AlCd₂AgTe₄ [I4̄], carriers: electrons
functional: full matrix elements in PBEsol, on HSE06's bands
electron mobility calculated with full electron–phonon matrix elements: 1200 cm² V⁻¹ s⁻¹

ZnInAlO4 [Cmcm], Mg on In's site
functional: r²SCAN with HSE06 band edges
remark: further charges may be stable
ZPL of the conduction-band-to-defect transition (initial charge state 0): 2.15 eV
relaxation energy E_rel (electron capture, initial charge 0): 1.14 eV
average phonon energy ⟨ħω⟩ for electron trapping at a defect of charge 0: 59 meV
lower limit on the Huang–Rhys factor for electron capture by a center of charge 0: 19.3
classical energy barrier to non-radiative electron capture by the defect in charge state 0: 0.22 eV
peak emission energy E_em for electron capture at charge 0 (if radiative): 1.00 eV